DFT results

* BaO$_6$ (barium ozonide) (C2/c, No. 15): r²SCAN shortest bond length from Ba to its first coordination sphere 2.769 angstrom, maximum first-shell Ba–neighbour separation r$_{max}$ 2.945 angstrom